Calculated properties

With r²SCAN+rVV10, we obtain for Ag1 Bi2 Se4 (C2/m, monoclinic) a bulk elastic modulus of 39 GPa.